First-principles data

According to r2SCAN+rVV10, C16H14N4O2S (P-1) has an electrons per atom (filled shells, N 2p) of 3.1, a band centre from the valence band top (filled shells, N 2p) of -5.01 eV, an electrons per atom (filled shells, S 3p) of 1.5 and a band centre from the valence band top (filled shells, S 3p) of -7.99 eV.
According to r2SCAN+rVV10, In2Ge2Te5 (P-3m1) has a magnetic moment of 0.0 μB/atom.
At the r²SCAN level, PbThTe3 (Fddd) shows a bulk modulus of 19 GPa.
Experimentally, AlAs (zinc blende, F-43m) has a band gap of 2.15 eV (300 K, indirect). Experimentally, AlAs (zincblende, F-43m) has a smallest direct gap of 2.95 eV (300 K). According to HSE, WZ AlAs has a calculated least direct gap of 2.53 eV, a calculated band gap with spin-orbit coupling of 2.29 eV and a calculated least direct gap with spin-orbit coupling of 2.42 eV.
According to r²SCAN, Al5Sn (Cmmm) has a volume of 18 Å³/atom.
According to r2SCAN+rVV10 with HSE06 band edges, a native antimony interstitial in ordered Ga0.2Al0.8Sb (Imm2) (in the growth that favours it most) has a formation energy with Fermi level in mid gap of 3.28 eV.
According to r2SCAN+rVV10 shifted to the HSE06 gap, BTe (R-3m) has a refractive index at 589 nm (across c) of 3.36 and a refractive index at 589 nm (along c) of 2.68.
In experiments on Sr4OBr6 (P63mc), the density is 4.47 g/cm³ (hexagonal, X-ray density). At the r2SCAN+rVV10 level, Sr4OBr6 (P6_3mc) shows a shear modulus of 15.5 GPa, a Young's modulus of 40.7 GPa, a Poisson ratio of 0.31, a density of 4.46 g/cm³, a hydrostatic bulk modulus of 35.7 GPa and a universal anisotropy index of 0.03.
According to r²SCAN, a randomly mixed alloy of YxCa1−xB6 (x = 0.75) (Pm-3m) has a mean nearest neighbour distances (Y–B) of 3.01 Å and a mean nearest neighbour distances (Ca–B) of 3.02 Å.
At the r²SCAN level, Ag3GaAl4 (Pmn2_1) shows an electrons per atom (filled shells, Ag 4d) of 9.7, a band centre from the Fermi level (filled shells, Ag 4d) of -5.79 eV, an electrons per atom (filled shells, Ga 4s) of 1.3, a band centre from the Fermi level (filled shells, Ga 4s) of -6.02 eV, an electrons per atom (filled shells, Ga 4p) of 2.3 and a band centre from the Fermi level (filled shells, Ga 4p) of -3.58 eV.
According to the study of a defect in HSE06 (with r2SCAN's lattice and size correction), a missing oxygen atom in Nd2O3 (R-3) (remark: 4f levels left out) has a defect's donor level by HSE06, below the conduction-band bottom of 1.05 eV and a distance of the anion vacancy's deepest level from a band edge, by HSE06 of 2.11 eV.
According to r2SCAN + SOC, mobile electrons in In2SiS3 (P-1) has a Seebeck coefficient at 600 K (doping 1e+18 per cm³) of -631 μV/K, a Seebeck coefficient at 600 K (doping 1e+19 per cm³) of -434 μV/K, a Seebeck coefficient at 600 K (doping 1e+20 per cm³) of -244 μV/K and a Seebeck coefficient at 600 K (doping 1e+21 per cm³) of -90 μV/K.